Simulation summary

[r²SCAN] hexagonal osmium diboride: unit cell volume = 54.24 Å³, number of atoms in the cell = 6
[PBEsol] monoclinic GaScIn2N4 (Cm, no. 8): unit cell volume = 183.4 Å³, number of atoms in the cell = 16
[PBEsol] monoclinic sodium indium tungstate (P2, no. 3): unit cell volume = 146.2 Å³, number of atoms in the cell = 12, volume per atom = 12.19 Å³
[MACE-MPA-0 (machine-learned potential)] tetragonal Ag2TeI4 (I4/m, no. 87): cell volume (Z = 2) = 564.2 Å³
[r²SCAN] rhombohedral V2Mo2O11 (R-3m, no. 166): cell volume (hexagonal axes, Z = 3) = 631.4 Å³
[PBEsol] rhombohedral Hf2Mo2CN3 (R-3m, no. 166): cell volume (hexagonal axes) = 258.7 Å³, number of atoms in the cell = 24
[PBEsol] rhombohedral KCuCl2 (R-3m, no. 166): cell volume V (hexagonal axes, Z = 3) = 423.2 Å³
[BLYP] Ni3Sn-type lanthanum trialuminide (P6_3/mmc, no. 194): cell volume V (Z = 2) = 189.2 Å³
[PBEsol] hexagonal BaCaAs2 (P-6m2, no. 187): volume of the conventional unit cell = 122.4 Å³, number of atoms in the cell = 4
[r²SCAN+rVV10] triclinic Sc3AsO6 (P-1, no. 2): volume of the unit cell = 1072 Å³, number of formula units Z = 8, volume per atom = 13.40 Å³
[vdW-DF-cx] hexagonal CsRbI2 (P-6m2, no. 187): cell volume V (4 atoms) = 207.2 Å³, volume per atom = 51.79 Å³
[r²SCAN+D3(BJ)-ATM] triclinic Na2LiInBr2Cl4 (P1, no. 1): volume of the conventional unit cell = 257.3 Å³, number of atoms in the cell = 10
[LDA] orthorhombic K2SnBrI3 (Immm, no. 71): conventional cell volume = 586.2 Å³, number of formula units Z = 2
[OFR2] tetragonal ZrPd2Au (I4/mmm, no. 139): volume of the conventional unit cell (Z = 2) = 131.4 Å³
[r²SCAN+U+rVV10] Ca3Ni2O6 (R-3c): cell volume (hexagonal axes) = 731.9 Å³, number of formula units Z = 6, volume per atom = 11.09 Å³
[r²SCAN] tetragonal BaFeAgP (P4/nmm, no. 129): unit-cell volume = 181.0 Å³, number of atoms in the cell = 8